DFT results

Calculations on La2O2(SeO4) (C2/c, monoclinic) with r²SCAN yield a one-dimensional rms displacement of La atoms at 298 K of 0.077 angstrom, a one-dimensional rms displacement of Se atoms at 298 K of 0.077 angstrom and a one-dimensional rms displacement of O atoms at 298 K of 0.102 angstrom.

With r2SCAN+rVV10, we obtain for PbICl (Pnma, orthorhombic) a one-dimensional rms displacement of Pb atoms at 298 K of 0.187 angstrom, a one-dimensional rms displacement of I atoms at 298 K of 0.127 angstrom and a one-dimensional rms displacement of Cl atoms at 298 K of 0.128 angstrom.

Calculations on ordered Bi2Se1.5S1.5 (Pmc21, orthorhombic) with r2SCAN+rVV10 yield a one-dimensional rms displacement of Bi atoms at 298 K of 0.122 angstrom, a one-dimensional rms displacement of Se atoms at 298 K of 0.110 angstrom and a one-dimensional rms displacement of S atoms at 298 K of 0.112 angstrom.

With r2SCAN+rVV10, we obtain for Bi6MnTe10 (R-3m) a one-dimensional rms displacement of Bi atoms at 298 K of 0.119 angstrom, a one-dimensional rms displacement of Mn atoms at 298 K of 0.123 angstrom and a one-dimensional rms displacement of Te atoms at 298 K of 0.109 angstrom.

Calculations on BaPdIrO6 (P312, trigonal) with r²SCAN yield a one-dimensional rms displacement of Ba atoms at 298 K of 0.097 angstrom, a one-dimensional rms displacement of Pd atoms at 298 K of 0.072 angstrom, a one-dimensional rms displacement of Ir atoms at 298 K of 0.072 angstrom and a one-dimensional rms displacement of O atoms at 298 K of 0.099 angstrom.

Calculations on Ag3VTe4 (P-43m) with r2SCAN+rVV10 yield a one-dimensional rms displacement of Ag atoms at 298 K of 0.179 angstrom, a one-dimensional rms displacement of V atoms at 298 K of 0.125 angstrom and a one-dimensional rms displacement of Te atoms at 298 K of 0.156 angstrom.

With r2SCAN+rVV10, we obtain for CuInSiTe4 (I-4) a one-dimensional rms displacement of Cu atoms at 298 K of 0.134 angstrom, a one-dimensional rms displacement of In atoms at 298 K of 0.120 angstrom, a one-dimensional rms displacement of Si atoms at 298 K of 0.113 angstrom and a one-dimensional rms displacement of Te atoms at 298 K of 0.116 angstrom.

Calculations on TiGe2O6 (C2/c, monoclinic) with r²SCAN yield a one-dimensional rms displacement of Ti atoms at 298 K of 0.072 angstrom, a one-dimensional rms displacement of Ge atoms at 298 K of 0.079 angstrom and a one-dimensional rms displacement of O atoms at 298 K of 0.107 angstrom.

Calculations on RbLuBeF6 (P21/m, monoclinic) with r²SCAN yield a one-dimensional rms displacement of Rb atoms at 298 K of 0.118 angstrom, a one-dimensional rms displacement of Lu atoms at 298 K of 0.073 angstrom, a one-dimensional rms displacement of Be atoms at 298 K of 0.087 angstrom and a one-dimensional rms displacement of F atoms at 298 K of 0.112 angstrom.

Calculations on ZnIn4P4S (R3m) with r2SCAN+rVV10 yield a one-dimensional rms displacement of Zn atoms at 298 K of 0.123 angstrom, a one-dimensional rms displacement of In atoms at 298 K of 0.102 angstrom, a one-dimensional rms displacement of P atoms at 298 K of 0.096 angstrom and a one-dimensional rms displacement of S atoms at 298 K of 0.099 angstrom.

Calculations on Ag3NbSe2S2 (Cmm2, orthorhombic) with r2SCAN+rVV10 yield a one-dimensional rms displacement of Ag atoms at 298 K of 0.183 angstrom, a one-dimensional rms displacement of Nb atoms at 298 K of 0.108 angstrom, a one-dimensional rms displacement of Se atoms at 298 K of 0.147 angstrom and a one-dimensional rms displacement of S atoms at 298 K of 0.143 angstrom.

With r2SCAN+rVV10, we obtain for Ca4BiSbO (I4mm) a one-dimensional rms displacement of Ca atoms at 298 K of 0.101 angstrom, a one-dimensional rms displacement of Bi atoms at 298 K of 0.091 angstrom, a one-dimensional rms displacement of Sb atoms at 298 K of 0.091 angstrom and a one-dimensional rms displacement of O atoms at 298 K of 0.118 angstrom.

Calculations on Cu3In2(PO4)4 (P21/c, monoclinic) with r²SCAN yield a one-dimensional rms displacement of Cu atoms at 298 K of 0.088 angstrom, a one-dimensional rms displacement of In atoms at 298 K of 0.070 angstrom, a one-dimensional rms displacement of P atoms at 298 K of 0.069 angstrom and a one-dimensional rms displacement of O atoms at 298 K of 0.090 angstrom.

Calculations on Sn2Sb2Te5 (P-3m1, trigonal) with r2SCAN+rVV10 yield a one-dimensional rms displacement of Sn atoms at 298 K of 0.119 angstrom, a one-dimensional rms displacement of Sb atoms at 298 K of 0.127 angstrom and a one-dimensional rms displacement of Te atoms at 298 K of 0.103 angstrom.

Calculations on Ba3Hf2ZrO9 (P-3m1, trigonal) with r²SCAN yield a one-dimensional rms displacement of Ba atoms at 298 K of 0.082 angstrom, a one-dimensional rms displacement of Hf atoms at 298 K of 0.052 angstrom, a one-dimensional rms displacement of Zr atoms at 298 K of 0.054 angstrom and a one-dimensional rms displacement of O atoms at 298 K of 0.095 angstrom.

With r²SCAN, we obtain for FeIr3 (Pm-3m, cubic) a one-dimensional rms displacement of Fe atoms at 298 K of 0.064 angstrom and a one-dimensional rms displacement of Ir atoms at 298 K of 0.056 angstrom.

Calculations on Rb2(NH3)2C2 (C2/m, monoclinic) with r²SCAN yield a one-dimensional rms displacement of Rb atoms at 298 K of 0.174 angstrom, a one-dimensional rms displacement of C atoms at 298 K of 0.178 angstrom, a one-dimensional rms displacement of N atoms at 298 K of 0.178 angstrom and a one-dimensional rms displacement of H atoms at 298 K of 0.210 angstrom.

With r2SCAN+rVV10, we obtain for BaGeSiS4 (P21/m, monoclinic) a one-dimensional rms displacement of Ba atoms at 298 K of 0.119 angstrom, a one-dimensional rms displacement of Ge atoms at 298 K of 0.120 angstrom, a one-dimensional rms displacement of Si atoms at 298 K of 0.106 angstrom and a one-dimensional rms displacement of S atoms at 298 K of 0.124 angstrom.

With r²SCAN, we obtain for AgRuTeO6 (P-31c) a one-dimensional rms displacement of Ag atoms at 298 K of 0.104 angstrom, a one-dimensional rms displacement of Ru atoms at 298 K of 0.077 angstrom, a one-dimensional rms displacement of Te atoms at 298 K of 0.076 angstrom and a one-dimensional rms displacement of O atoms at 298 K of 0.095 angstrom.

Calculations on SrHf4(PO4)6 (R-3) with r²SCAN yield a one-dimensional rms displacement of Sr atoms at 298 K of 0.175 angstrom, a one-dimensional rms displacement of Hf atoms at 298 K of 0.068 angstrom, a one-dimensional rms displacement of P atoms at 298 K of 0.074 angstrom and a one-dimensional rms displacement of O atoms at 298 K of 0.115 angstrom.